* KLiRhF6 (P312, no. 149): r²SCAN paramagnetic Curie–Weiss temperature 0.29 K
* Al2VCl8 (C2/c): r²SCAN+U+rVV10 paramagnetic Curie–Weiss temperature -2.1 K
* TlSrMnCl5 (C2/c, no. 15): r²SCAN+U+rVV10 paramagnetic Curie–Weiss temperature -1.1 K
* Rb3VOF5 (I4mm, no. 107): r²SCAN+U paramagnetic Curie–Weiss temperature -0.28 K
* CuFeBr3Cl (P1, no. 1): r²SCAN+U+rVV10 paramagnetic Curie–Weiss temperature -30 K
* CuMgPtO4 (Imma, no. 74): r²SCAN+U paramagnetic Curie–Weiss temperature -57 K
* Ba3Cr2SbO9 (Ama2, no. 40): r²SCAN+U paramagnetic Curie–Weiss temperature 420 K